Calculated properties

1. trigonal Hf2S2SeTe in P3m1: r2SCAN+D3(BJ) conventional cell volume (6 atoms) 150.1 Å³
2. NiAs-type PtSb in P63/mmc: PBEsol unit cell volume (Z = 2) 82.33 Å³
3. L12 FeCu3 in Pm-3m: r2SCAN (remark: not the ground state) volume of the unit cell (4 atoms) 47.33 Å³
4. Pb2Sn2SeS2Te in Pmmm: PBEsol unit cell volume 218.5 Å³, number of formula units Z 1
5. CsCl-type HgMg: r2SCAN unit cell volume 41.08 Å³, number of formula units Z 1
6. orthorhombic MgYSi2 in Pnma: r2SCAN cell volume V (16 atoms) 316.5 Å³
7. Ca7AgV8O16 in C2: r2SCAN unit cell volume 731.5 Å³, number of atoms in the cell 64
8. trigonal Co8Ta3Al in P3m1: LDA cell volume V 140.4 Å³, number of formula units Z 1
9. Ca4Au2SbP in P2/m: PET-OMat-S (machine-learned potential) conventional cell volume 199.0 Å³, number of formula units Z 1, volume per atom 24.88 Å³
10. Y2Ti2O5Se2 in I4/mmm: HSE06 volume of the unit cell (22 atoms) 344.1 Å³
11. hcp nickel: EAM (force field) volume of the unit cell 21.84 Å³, number of atoms in the cell 2
12. cubic AlInZr6 in Pm-3: SevenNet-l3i5 (machine-learned potential) conventional cell volume 174.0 Å³, number of formula units Z 1, volume per atom 21.75 Å³